1. Pna21 MgGeN2(010) with a F-43m GaAs(110) overlayer: r²SCAN+rVV10 work of separation 1.20 J/m², shortest distance across 1.90 Å, interface dipole 0.510 eV
2. R-3m Bi2Se3(0001) with a Fm-3m Au(110) overlayer: r²SCAN+rVV10 (remark: this method failed a lab check: work of separation) work of separation 0.806 J/m²